Simulation summary

Calculations on rock salt chromium nitride (Fm$\bar{3}$m, no. 225) with LDA yield a cell volume (Z = 4) of 64.96 Å³.
With r2SCAN-L, we obtain for GeMo (P4/nmm, no. 129) a unit cell volume of 61.42 Å³ and a number of formula units Z of 2.